Within WC, Zr$_{2}$MoNb$_{2}$N$_{5}$ (#160) is found to have a unit cell volume (hexagonal axes) of 329.6 Å³, a number of atoms in the cell of 30 and a volume per atom of 10.99 Å³.

Within DFT-r2SCAN, Be$_{6}$P$_{3}$N (#2) is found to have a unit cell volume (30 atoms) of 336.6 Å³.

Ce2Pt4ZnSn3 (P-4m2) was studied in PET-OMat-S (machine-learned potential), where its unit cell volume (Z = 1) equals 221.2 Å³.

PuAu$_{5}$ (#191) was studied in DFT-r2SCAN, where its unit cell volume equals 124.9 Å³ and its number of atoms in the cell equals 6.